First-principles data

According to r2SCAN with HSE06 band edges, a N self-interstitial in Y₅ScN₆ (C2/m, #12) (remark: further charges may be stable) has a (3+/2+) charge transition level below the CBM of 0.91 eV and a (2+/+) charge transition level below the CBM of 0.89 eV.

At the r2SCAN with HSE06 band edges level, Fe on Zn's site in Zn3InGaO6 (R3m) (site 3a at 0 0 0.12) (remark: further charges may be stable) shows a (2+/+) charge transition level below the CBM of 2.51 eV.